DFT results

We ran MACE-MPA-0 (machine-learned potential) on Co$_4$Ru$_3$Al (Cm) (remark: without LO-TO splitting) and found that its top zone-centre optical mode is 312 cm^-1.

We ran HSE06 hybrid DFT on Rb2Pt3USe6 (Fmmm) and found that its computed lowest direct bandgap is 1.84 eV.

We ran r²SCAN+rVV10 on CsCuHg$_2$Cl$_8$ (P$\bar{1}$) and found that its electron occupation of the 3p subshell per chlorine atom is 5.5 and its barycentre of the filled part of the Cl 3p band referenced to the valence band edge E$_v$ is -1.87 eV.

When La$_6$FeGe$_2$S$_{14}$ (P3) (300 K) is calculated with r2SCAN meta-GGA, the ω at 50% κ$_{ph}$ accumulation is 36 cm^-1 and the ω at 90% κ$_{ph}$ accumulation is 76 cm^-1.

We ran r²SCAN + spin-orbit coupling on CB electrons in AgSnSbS$_4$ (Imma) (remark: The undoped crystal's own electrons and holes change the coefficient by 10 μV/K or more up to 10¹⁹ per cm³ at 300 K, up to 10²⁰ at 600 K and up to 10²⁰ at 900 K, and the second set's often at heavier doping and lower temperature too. Those values hang on the gap, and on giving electrons and holes the same relaxation time. r2SCAN usually makes a gap too narrow. HSE06 gives these bands a gap of 0.43 eV) and found that its thermopower at 900 K for a doping level of 1e+18 cm⁻³ is -65 μV K⁻¹, its thermopower at 900 K for a doping level of 1e+19 cm⁻³ is -71 μV K⁻¹ and its thermopower at 900 K for a doping level of 1e+20 cm⁻³ is -106 μV K⁻¹.

When the (100) facet of CaAl$_4$ (I4/mmm) (thickness t = 6.4 Å) is calculated with HISS, the average DOS within approximately ±0.2 eV of the Fermi level is 0.405 states/eV per atom.

When Ba$_2$HfOS$_3$ (Cmcm) is calculated with r2SCAN meta-GGA, the mass per unit volume is 5.53 g/cm3, the decomposition energy (negative if stable) is 29 meV atom⁻¹ and the cohesive energy is 5.77 eV atom⁻¹.

We ran r2SCAN meta-GGA on K$_2$ThMo$_3$O$_{12}$ (C2/c) and found that its elastic constant C$_{46}$ is -2.1 GPa.

When p-type transport in SrMoO$_4$ (Cmcm) is calculated with r²SCAN + spin-orbit coupling, the peak thermoelectric power factor per relaxation time at 300 K is 13 ×10¹⁰ W/(m K² s), the peak thermoelectric power factor per relaxation time at 600 K is 27 ×10¹⁰ W/(m K² s) and the peak thermoelectric power factor per relaxation time at 900 K is 33 ×10¹⁰ W/(m K² s).

When ScTe (P6$_3$/mmc) is calculated with r2SCAN meta-GGA, the daylight transmittance of a 10 nm film is 70 %, the width of the hyperbolic region is 0.00 eV and the absorptive part ε$_2$ of the interband dielectric function averaged from 800 to 2500 nm is 32.

When chalcopyrite ZnGeN$_2$ (biaxially strained by +0.5% in the (001) plane) is calculated with DFT-LDA, the strain energy is 0.417 meV atom⁻¹ and the mean biaxial stress (tension positive) is 1.194 GPa.

We ran r²SCAN+rVV10 on CaPb2O2Br2 (C2/m) and found that its m$_h$* (13° from c*) is 1.7 mₑ, its b-axis hole mass m$_h$,b is 2.8 mₑ and its effective mass of holes at 13° to the a-axis is 32 mₑ.

When MnZr2S4 (Cm) is calculated with r2SCAN meta-GGA, the site-projected magnetic moment of Mn is 3.63 μ_B.

We ran r2SCAN meta-GGA on YWN3 (Cmcm) (at 600 K) and found that its lattice contribution to the thermal conductivity along a within one grain of size 100 nm is 8.5 W m⁻¹ K⁻¹, its grain-interior phonon thermal conductivity parallel to b at 100 nm grain size is 2.4 W m⁻¹ K⁻¹ and its κ$_L$ along c in a single 100 nm grain is 5.0 W m⁻¹ K⁻¹.

We ran DD-r²SCANH with spin-orbit coupling on NaCl-type BaTe (structure from r2SCAN with the rVV10 vdW correction) and found that its computed lowest direct bandgap is 2.97 eV.

We ran r2SCAN meta-GGA on MoN (P6$_3$/mmc) (biaxially strained by -1.2% in the (11$\bar{2}$0) plane) (remark: without LO-TO splitting) and found that its top zone-centre optical mode is 626 cm^-1.

When a self-trapped hole (STH) in Ba$_2$Sr$_3$As$_4$ (P2$_1$/c) is calculated with r²SCAN+rVV10, the trapping energy E$_{trap}$ is 0.06 eV, the E$_t$ − E$_v$ is 0.34 eV and the structural distortion energy ΔE$_{dist}$ is 0.28 eV.

When wurtzite ZnSe (P63mc) is calculated with r2SCAN meta-GGA, the Fröhlich polaron constant α of conduction electrons is 0.384, the conduction-band polaron binding energy is 12 meV, the m*$_{pol}$ (electron) is 0.14 mₑ, the valence-band Fröhlich constant is 0.901, the binding energy of the hole polaron is 28 meV and the polaron effective mass m$_p$* (holes) is 1.0 mₑ.

We ran HSE06 hybrid DFT on the tin-vacancy pair (Sn$_{In}$–V$_{In}$) in InGaZnO$_4$ (P2/m) (ordered arrangement of the alloy atoms) (remark: the host may rearrange around Sn_In–v_In(+1)) and found that its net spin moment at charge +1 is 1 μ_B.

We ran r2SCAN meta-GGA on RbKAu$_2$F$_8$ (I$\bar{4}$) and found that its formation energy relative to the convex hull is 27 meV atom⁻¹, its cohesive energy is 3.22 eV atom⁻¹, its mass per unit volume is 5.55 g/cm3 and its formation energy with SOC is -1.952 eV atom⁻¹.

When Ta5Al2Sn (Fmmm) is calculated with r2SCAN meta-GGA, the bare plasma frequency ω$_{pl}$ is 2.88 eV, the Fermi velocity v$_F$ (rms) is 2.92 ×10⁵ m/s, the ρ·λ is 18.6 ×10⁻¹⁶ Ω m², the smallest intraband plasma frequency is 2.47 eV, the maximum plasma frequency is 3.48 eV and the resistivity–mean free path product along the best axis is 14.6 ×10⁻¹⁶ Ω m².

When Au$_2$SiS$_3$ (Fmmm) is calculated with r²SCAN+rVV10, the computed bandgap energy is 1.6 eV.

We ran DFT (PBEsol) on Ba$_5$Te$_3$SSe (Cm) and found that its softest optical mode frequency at q = 0 (negative if unstable) is 45.62 cm^-1.

We ran HSE06 + spin-orbit coupling on CB electrons in SrTi(PO$_4$)$_2$ (C2/c) and found that its thermopower at 600 K for a doping level of 1e+18 cm⁻³ is -785 μV K⁻¹, its thermopower at 600 K for a doping level of 1e+19 cm⁻³ is -587 μV K⁻¹, its thermopower at 600 K for a doping level of 1e+20 cm⁻³ is -388 μV K⁻¹ and its thermopower at 600 K for a doping level of 1e+21 cm⁻³ is -185 μV K⁻¹.